DFT results

Li2ZrI6 (space group R-3, no. 148) by r2SCAN+rVV10 shifted to the HSE06 gap → calculated excess of the optical onset over the energy gap 0.10 eV, absorption threshold for vertical transitions at α = 10 μm⁻¹ 2.86 eV, coefficient of direct absorption for 589 nm light 0.00 per μm, theoretical maximum power conversion efficiency of a 0.5 μm thick solar cell from direct absorption 9.0 %
CsTlCuCl4 (space group P21/m, no. 11) by r2SCAN+U+rVV10 → enthalpy of formation -1.31 eV atom⁻¹
tetragonal Ti2N(110)/orthorhombic CoB(210) interface by r2SCAN+rVV10 → work of separation 4.56 J m-2, minimum interfacial distance 2.23 Å, CPD -1.93 eV
Pu2BrCl4 (space group R-3m) by r2SCAN+U → daylight transmission at 10 nm thickness 94 %, hyperbolic bandwidth 0.09 eV, average interband ε₂ between 800 and 2500 nm 0.09